[r2SCAN+rVV10 shifted to the HSE06 gap] PaHI6 (space group C2/m): n (λ = 589 nm, E at 25° to a) = 2.20, refractive index nb at 589 nm = 2.37, refractive index (589 nm, 48° from c) = 2.60
[PBE0] LaAlSe2 (space group P21): compression modulus = 56 GPa
[r2SCANh] Ca7C3N6F8 (space group R-3m): ε∞ = 2.53, frequency of the lowest Γ-point optical mode = 21 cm^-1, wavenumber of the highest vibrational mode at the Brillouin zone center with TO–LO splitting = 2236 cm^-1
[r²SCAN] manganese aluminum germanide (space group Pnma): mean net atomic charge of Mn from Bader analysis = 0.04 e, mean net atomic charge of Al from Bader analysis = 0.95 e, mean net atomic charge of Ge from Bader analysis = -0.99 e
[DFT-LDA] bismuth thiobromide (space group Pnma), lattice parameters set to BiSI values (remark: doubtful): harmonic mean of the directional hole effective masses = 1.194 m_0
[r²SCAN] Hf2AcN3 (space group P-3m1), (0001)-oriented surface: γ_surf = 1.26 J/m²
[optB86b-vdW] VNb2TaN4 (space group P-6m2): density of states within about 0.4 eV of the Fermi energy = 0.180 states/eV per atom
[HSE] Cs5P5Se12 (space group P-4): calculated bandgap energy = 2.21 eV [measured: optical gap = 2.17 eV (approximate absorption edge)]
[r²SCAN] Ni5Ba2Ge4 (space group C2/m): real part of the dielectric constant at a wavelength of 633 nm = -1.2, imaginary part of the dielectric function at 633 nm = 13
[r²SCAN] CaCo5Si3 (space group Cmcm): Ca 3d contribution to N(EF) in states per eV per Ca atom = 0.24, Co 3d contribution to N(EF) in states per eV per Co atom = 0.51, Si 3p contribution to N(EF) in states per eV per Si atom = 0.25
[HSE] AlRu2Mn (space group R-3m): cell volume per atom = 13.3 Å³ per atom
[r2SCAN+rVV10] HgGeF3 (space group P-1): enthalpy of formation = -1.93 eV per atom